Simulation summary

Within r²SCAN shifted to the HSE06 gap + spin-orbit coupling, Fr2LiScF6 (space group Fm-3m) is found to have an onset of direct absorption at 10 per μm of 8.98 eV, a direct absorption at 589 nm of 0.00 per μm and an efficiency of an ideal solar cell 0.5 μm thick by direct absorption of 0.0 %.